Simulation summary

crystal & space group & system & functional & mean transverse normal strain [%] \\
\hline
TiCo$_2$NiSi$_5$ & No. 156 & +1.6% axial strain in the [11$\bar{2}$0] direction & DFT (r2SCAN) & -0.466 \\
Mo2Si3C5 & R3m & -1.5% uniaxial strain along [0001] & DFT (r2SCAN) & 0.316 \\
Mo2Co & I4/mcm & -0.75% uniaxial strain along [110] & DFT (r2SCAN) & 0.256 \\
Zr$_4$Ru$_2$NiGa & No. 166 & +1.6% axial strain in the [0001] direction & DFT (r2SCAN) & -0.599 \\
Ca$_2$Ir$_3$As$_4$ & No. 99 & -0.75% axial strain in the [001] direction & DFT (r2SCAN) & 0.200 \\
MgZnO2 & P-3m1 & -0.5% uniaxial strain along [0001] & DFT (r2SCAN) & 0.119 \\
BaSiO$_3$ & No. 166 & -1.5% axial strain in the [1$\bar{1}$00] direction & DFT (r2SCAN) & 0.333 \\
ScZrN$_2$ & No. 123 & -0.5% axial strain in the [110] direction & DFT (r2SCAN) & 0.090 \\